Simulation summary

Crystal	Case	Theory	Remark	Potential step from the dopant (rise of SiO2's bands against Si's) [eV]
In in place of Si at the interface of SiO2 on Si(001), abrupt model	0.42×10¹⁴ per cm²	r2SCAN meta-GGA	includes band bending; an idealized interface; this method failed its lab check	0.13